Q: What does r²SCAN+rVV10 give for cubic Ge15As8Te4 (Pm-3n)?
A: The cell volume (Z = 2) is 1196 Å³.

Q: What does r²SCAN+rVV10 give for tetragonal CuIn3P2Te2 (P-4m2)?
A: The volume of the conventional unit cell is 220.5 Å³, the number of formula units Z is 1 and the volume per atom is 27.56 Å³.

Task: estimate the r²SCAN result for rhombohedral MnPtF6 (R-3).
Answer: unit cell volume (hexagonal axes, 24 atoms) 318.5 Å³

Task: estimate the r²SCAN+rVV10 result for SbOF3 (Cmc21).
Answer: unit-cell volume 258.2 Å³ and number of atoms in the cell 20

Q: What does r²SCAN+U give for monoclinic TaMoO5 (C2/c)?
A: The unit cell volume is 339.4 Å³ and the number of atoms in the cell is 28.

Task: estimate the LDA result for Mn3Ir (Pm-3m) (remark: doubtful).
Answer: unit cell volume 44.43 Å³, number of atoms in the cell 4 and volume per atom 11.11 Å³

Task: estimate the PBE result for ScBN2 (P3m1).
Answer: conventional cell volume (8 atoms) 80.62 Å³

Q: What does MACE-MPA-0 (machine-learned potential) give for Ta2S5 (Pmmn) (remark: doubtful: it relaxed to a cell whose proportions differ from the given one's by over 8%)?
A: The unit cell volume is 425.3 Å³, the number of formula units Z is 2 and the volume per atom is 30.38 Å³.

Q: What does PBE+D3(BJ) give for cubic Ga4PN3 (P-43m)?
A: The cell volume V (8 atoms) is 109.2 Å³ and the volume per atom is 13.65 Å³.

Task: estimate the r²SCAN result for orthorhombic Pd5Cu4In (Cmmm).
Answer: cell volume V (20 atoms) 279.4 Å³

Q: What does HSE06 give for Ga5AgSeS7 (R3m)?
A: The volume of the conventional unit cell (hexagonal axes, 42 atoms) is 825.6 Å³.

Task: estimate the PBEsol result for orthorhombic NaZn2AlSe4 (Aem2).
Answer: cell volume V 779.3 Å³ and number of formula units Z 4

Task: estimate the r²SCAN result for tetragonal La2Pt4AlSn3 (P-4m2).
Answer: unit cell volume 219.8 Å³ and number of formula units Z 1

Task: estimate the HSE06 result for GaBSi4P2 (I-4).
Answer: cell volume (16 atoms) 278.6 Å³ and volume per atom 17.41 Å³

Task: estimate the PBEsol result for hexagonal CeCo3B2 (P6/mmm).
Answer: unit cell volume 64.02 Å³ and number of formula units Z 1

Task: estimate the r²SCAN result for orthorhombic BaSrPd2Ge6 (Amm2).
Answer: cell volume V 425.0 Å³, number of atoms in the cell 20 and volume per atom 21.25 Å³

Q: What does r²SCAN give for monoclinic ordered Sc0.5In0.5N (C2/m)?
A: The volume of the unit cell (16 atoms) is 192.3 Å³.

Task: estimate the PET-MAD-S 1.6 (machine-learned potential) result for orthorhombic K2CdSiTe4 (Fmm2).
Answer: cell volume V (Z = 12) 3166 Å³

Task: estimate the LDA result for tetragonal magnesium selenate (I-4).
Answer: conventional cell volume 212.3 Å³ and number of atoms in the cell 12

Q: What does r²SCAN+rVV10 give for Cs3Na2NpCl9 (P-3m1)?
A: The cell volume V is 462.3 Å³, the number of atoms in the cell is 15 and the volume per atom is 30.82 Å³.

Task: estimate the r²SCAN result for tetragonal Cs2MnPF (P4/nmm).
Answer: cell volume V 275.8 Å³, number of atoms in the cell 10 and volume per atom 27.58 Å³

Q: What does MACE-MPA-0 (machine-learned potential) give for monoclinic LaGaSi (C2/m)?
A: The conventional cell volume (Z = 4) is 261.4 Å³.

Q: What does PET-OMat-S (machine-learned potential) give for orthorhombic ScAgHfSe4 (Imma)?
A: The unit cell volume (Z = 4) is 713.3 Å³.

Q: What does PBEsol give for monoclinic WGeSi (Cm)?
A: The unit cell volume (Z = 8) is 340.1 Å³.